Simulation summary

r2SCAN+rVV10 run on P3_121 BaZnO2(0001)/Pn-3m Cu2O(111) junction finished: work per unit area to separate the interface into two free surfaces = 1.66 J/m², minimum distance across the interface d_min = 1.83 Å, interface dipole potential step ΔV = -0.989 eV
r2SCAN run on BeCN2 in I-4m2, #119, evaluated at temperature T = 600 K finished: median mean free path (MFP) of heat-conducting phonons = 12 nm, v_median of heat-carrying phonons = 5.9 km s⁻¹, median relaxation time of heat-carrying phonons = 2.2 ps